Calculated properties

r2SCAN gives C1 Si1 Ta2 (P6_3/mmc, hexagonal) a conventional cell volume of 109.8 Å³ and a number of atoms in the cell of 8. MACE-MPA-0 (machine-learned potential) gives C1 N1 Na1 O1 (R3m, rhombohedral) a conventional cell volume (hexagonal axes, Z = 3) of 180.6 Å³. PBEsol gives cubic perovskite BaNbO3 (Pm-3m) a conventional cell volume (Z = 1) of 67.57 Å³. SevenNet-0+D3(BJ) (machine-learned potential) predicts that LuSbO4 (P21212) has a conventional cell volume of 149.6 Å³, a number of formula units Z of 2 and a volume per atom of 12.46 Å³. PET-OMAD-S (machine-learned potential) predicts that As5 Nb3 Ta2 (R-3m, rhombohedral) has a conventional cell volume (hexagonal axes) of 537.8 Å³ and a number of formula units Z of 3. PBEsol predicts that Cd8 O1 S7 (P3m1, trigonal) has a conventional cell volume of 377.4 Å³ and a number of atoms in the cell of 16. PBEsol gives Ag1 In2 Sn1 Sr1 (I4mm, tetragonal) a conventional cell volume (10 atoms) of 262.4 Å³. LDA predicts that LiTi3Se6 (P-3m1) has a conventional cell volume (Z = 1) of 193.1 Å³.